At the r2SCAN level, Cs2YInF6 (cesium yttrium indium fluoride) [#225] shows a total spin moment of 0.00 μB/formula unit.
According to PBEsol, the Tc-Ru-Al compound TcRuAl2 [#225] has a total spin moment of 0.00 μB/formula unit.